First-principles data

Co1 Hf4 Ni3 (space group #47) by PBEsol+DMFT → electronic heat capacity coefficient γ 21.152 mJ/(mol K²)
N1 Zr6 (space group #162) by r2SCAN meta-GGA → energy above hull 18 meV/atom, cohesive energy 6.14 eV/atom, states at Fermi level 0.84 per eV per atom, unenhanced Sommerfeld coefficient 13.86 mJ/(mol K²), density 6.43 g/cm³